According to DFT-r2SCAN, Mg$_{4}$HgS$_{5}$ in R3m has an averaged Mg self-IFC of 110 N/m, an averaged Hg self-IFC of 78 N/m and an averaged S self-IFC of 122 N/m.
According to DFT-r2SCAN, Y2Cu4InGa3 in P-4m2 has an elastic stiffness constant C$_{11}$ of 158 GPa, an elastic stiffness constant C$_{12}$ of 57.1 GPa, an elastic stiffness constant C$_{13}$ of 81.4 GPa, an elastic stiffness constant C$_{33}$ of 147 GPa, an elastic stiffness constant C$_{44}$ of 41.5 GPa and an elastic stiffness constant C$_{66}$ of 40.3 GPa.